DFT results

Calculations on Sc₄Zr₅W₂C₈ [C2/m, #12] with r2SCAN meta-GGA yield a mean atomic volume of 15.5 Å³/atom.
With r²SCAN+rVV10, we obtain for Ga₂HfCl₄F₂ [C2/m, #12] a formation energy relative to the convex hull of 119 meV per atom, a cohesive energy per atom of 4.24 eV atom⁻¹, a mass density of 4.01 g cm⁻³ and a formation enthalpy with spin-orbit coupling of -2.045 eV atom⁻¹.
Calculations on Sr₂YScAg₄Zn₄ [C2/m, #12] (under +1.12% shear between [001] and [010]) with r2SCAN meta-GGA yield a mean nearest-neighbour distance of 2.813 Å, a min. Ag–1NN distance of 2.587 Å and a distance from Ag to its farthest first-shell neighbor of 3.077 Å.
With r2SCAN meta-GGA, we obtain for the (112) surface of NbFeRuAl [P4/nmm, #129] (ISPIN = 1) an electron work function of 4.48 eV.
With r2SCAN meta-GGA, we obtain for CaAl₂O(BO₃)₂ [R32, #155] an energy offset between the first and second valence bands of 0.00 eV.
With r²SCAN+rVV10, we obtain for Mo₂Ag₂CuAl₃ [P4mm, #99] a calculated band-gap energy of 0.00 eV.
Calculations on Cs₆NpO₆ [R-3, #148] with r²SCAN+U yield a mean atomic volume of 25.0 Å³/atom.
With r²SCAN+rVV10, we obtain for delafossite CuRhO2 [R-3m] a compression modulus of 189 GPa.